Computed values

MgV2O6 (C2/m) / PBEsol+SOC / calculated band gap: 2.59 eV
NaB15 (Imma) / PBE+D3 / calculated band gap: 0.00 eV
Al7P2As3Sb2 (R3m) / GGA-PBEsol / calculated band gap: 0.22 eV
cubic RbCaF3 / HSEsol / calculated band gap: 8.66 eV [experimental value: band gap 10.9 eV]